First-principles data

With r2SCAN+rVV10, we obtain for Cu(111) on Mo2C(101) (ζ-Fe2N structure) a separation work of 3.28 J/m2, a metal–substrate work of adhesion Wa (not exceeding 2σ_metal) of 3.28 J/m2 and an interfacial separation of 1.69 Å. When Cu on Mo2C is measured, the work of adhesion is 2.5 J/m² (1373 K, liquid metal, nonreactive, contact angle).
With r2SCAN+rVV10, we obtain for P-43m Cu3NbSe4(100) on Fd-3m C(100) a shortest nearest-neighbor distance across the interface of 1.95 Å.
With the study of a defect (r2SCAN+rVV10, against HSE06's band edges), we obtain for Si replacing C in C5H7ON3S·3H2O (P-1) a ΔEf of the defect at midgap under optimal growth conditions for its formation of 3.39 eV.
With r2SCAN, we obtain for sodium lithium tantalum sulfide (NaLiTa2S4) (P-3m1) a directional harmonic mean hole mass ⟨1/mh*⟩⁻¹ of 0.574 mₑ, a Hill-averaged shear modulus GH of 61.37 GPa, a Hill-averaged Young's modulus of 149.9 GPa, an elastic stiffness coefficient c11 of 204.4 GPa and an elastic stiffness coefficient c12 of 54.63 GPa.